Formula, Space group, Theory, Mean first-shell distance ⟨R⟩ for the Zn site [angstrom]
monoclinic ordered Zn0.4Cd0.6Se0.2Te0.8, Cm, r²SCAN, 2.811